Simulation summary

rhombohedral Y4Ir2Ag in R-3m, no. 166 by DFT (r2SCAN) -> plasma frequency 4.23 eV, rms Fermi velocity 5.05 ×10⁵ m/s, resistivity times mean free path 14.4 ×10⁻¹⁶ Ω m², lowest plasma frequency 4.07 eV, highest plasma frequency 4.31 eV, resistivity times mean free path along best axis 14.0 ×10⁻¹⁶ Ω m²
CsCl-type ScPt by DFT-PBEsol -> density of states within about 0.2 eV of the Fermi level 0.631 states/eV per atom, mean Fermi velocity 6.923 10⁵ m/s, shear modulus (Hill average) 44.34 GPa, Young's modulus (Hill average) 121.3 GPa, elastic constant C11 190.9 GPa, elastic constant C12 133.5 GPa
triclinic AgCu15Ga16Te16S16 in P1, no. 1 by r²SCANh -> calculated band gap with spin-orbit coupling 1.54 eV, density 5.39 g/cm³, energy above competing phases 43 meV/atom
Ca2Pd17 in R-3m by DFT (r2SCAN) -> energy of formation -0.21 eV/atom
orthorhombic scandium monogermanide in Cmcm, no. 63 by DFT (r2SCAN) -> nearest neighbours (Ge–Ge) 2.57 Å, nearest neighbours (Sc–Ge) 2.77 Å
tetragonal Zn5InTe in P4/mmm, no. 123 by DFT (r2SCAN) -> volume 19.5 Å³/atom
cubic BiMn3O8 in P4332, no. 212 by r²SCAN+U -> energy above hull 123 meV/atom, density 5.48 g/cm³, formation energy with spin-orbit coupling -1.532 eV/atom
tetragonal aluminum thiophosphate in P-42c, no. 112 by r²SCAN+rVV10 and r²SCAN -> largest longitudinal e 0.01 C/m², largest longitudinal d 2.2 pC/N, size of hydrostatic d 0.0 pC/N, largest longitudinal g 44.6 mV m/N, largest thickness coupling k2 0.0 %, largest shear thickness coupling k2 0.1 %